First-principles data

1. Nb2Co3B2 [C2/m]: r2SCAN meta-GGA Nb 4d orbital occupancy per atom 4.2, occupied Nb 4d band centre relative to EF -3.08 eV, Co 3d orbital occupancy per atom 7.7, occupied Co 3d band centre relative to EF -2.62 eV, B 2p orbital occupancy per atom 2.7, occupied B 2p band centre relative to EF -4.06 eV